DFT results

## HfMoWO8 [P3m1]
DFT-LDA results
cell volume V (Z = 1): 169.2 Å³

## C6H18Cr2N12 [R-3]
r2SCAN+rVV10 results
cell volume V (hexagonal axes): 1141 Å³
number of atoms in the cell: 114

## LaRh2Si2 [I4/mmm]
r2SCAN+rVV10 results
cell volume V (Z = 2): 174.4 Å³

## LiTlGeF6 [P312]
DFT-LDA results
cell volume V: 129.7 Å³
number of formula units Z: 1
volume per atom: 14.41 Å³

## SrPdCuGe2 [I-4m2]
r²SCAN results
cell volume V (Z = 2): 192.2 Å³
volume per atom: 19.22 Å³

## silver nickelate (AgNiO2) [Pmmn]
r²SCAN results
cell volume V: 86.80 Å³
number of atoms in the cell: 8

## Sn2GeSi4C3 [Cm]
PET-MAD-S 1.6 (machine-learned potential) results
cell volume V: 310.0 Å³
number of atoms in the cell: 20

## ZnSnO2 [P4/nmm]
rev-vdW-DF2 results
cell volume V: 120.9 Å³
number of atoms in the cell: 8

## BaMg2Sb2O8 [R-3]
GGA-PBEsol results
cell volume V (hexagonal axes, Z = 3): 548.1 Å³
volume per atom: 14.05 Å³

## FePt5 [Cmmm]
r²SCAN results
cell volume V (Z = 2): 178.7 Å³

## L12 Fe3Ga [Pm-3m]
r²SCAN results
cell volume V: 48.26 Å³
number of formula units Z: 1

## Ag2CuSn [I-4m2]
GGA-PBEsol results
cell volume V: 134.5 Å³
number of formula units Z: 2
volume per atom: 16.81 Å³

## BaYBr5 [C2/c]
r2SCAN+rVV10 results
cell volume V (28 atoms): 974.7 Å³
volume per atom: 34.81 Å³

## TaWRu3Co3 [P4mm]
GGA-PBEsol results
cell volume V: 102.4 Å³
number of atoms in the cell: 8

## Cd4Te3Se [P-43m]
Stillinger-Weber (force field) results
cell volume V: 258.6 Å³
number of formula units Z: 1
volume per atom: 32.33 Å³

## Eu10MgCd [I4/mmm]
MACE-MPA-0 (machine-learned potential) results
cell volume V: 946.6 Å³
number of atoms in the cell: 24

## Ge8Sn4SeSTe10 [Cm]
GGA-PBEsol results
cell volume V (Z = 2): 1289 Å³

## CsRbCu2O2 [Immm]
r²SCAN results
cell volume V: 556.1 Å³
number of formula units Z: 4

## SrCuAs [P-6m2]
GGA-PBEsol results
cell volume V (3 atoms): 65.37 Å³
volume per atom: 21.79 Å³

## LiGdAuIn [F-43m]
r²SCAN results
cell volume V: 324.6 Å³
number of atoms in the cell: 16

## TaSiC2 [R3m]
optB88-vdW results
cell volume V (hexagonal axes, 12 atoms): 148.7 Å³
volume per atom: 12.39 Å³

## Tb2CuGe4O12 [P-1]
GGA-PBE results
cell volume V: 262.4 Å³
number of formula units Z: 1

## BaIn6AlGa [P4mm]
MS-B86bl results
cell volume V (9 atoms): 237.6 Å³

## Fe2PtPd3Ni2 [Amm2]
GGA-PBEsol results
cell volume V (Z = 2): 208.2 Å³
volume per atom: 13.01 Å³

## silver tetrachloroaluminate (AgAlCl4) [C2/m]
PET-OMat-S+D3(BJ) (machine-learned potential) results
cell volume V (12 atoms): 269.4 Å³

## Pd3Au3In2 [Pmmm]
r²SCAN results
cell volume V (Z = 1): 136.7 Å³

## InScN2 [P-3m1]
rev-vdW-DF2 results
cell volume V (8 atoms): 113.4 Å³

## Sr5Mg4 [C2/m]
r²SCAN results
cell volume V (18 atoms): 753.5 Å³

## CoAu2Zn5 [I4/mmm]
r²SCAN results
cell volume V: 229.3 Å³
number of atoms in the cell: 16
volume per atom: 14.33 Å³

## Hf3Si3N8 [C2]
SevenNet-0 (machine-learned potential) results
cell volume V: 330.2 Å³
number of formula units Z: 2

## AgSi15B8P8 [C2]
r²SCAN results
cell volume V: 985.0 Å³
number of formula units Z: 2
volume per atom: 15.39 Å³

## TaNb3Se8 [Imm2]
rev-vdW-DF2 results
cell volume V (24 atoms): 531.3 Å³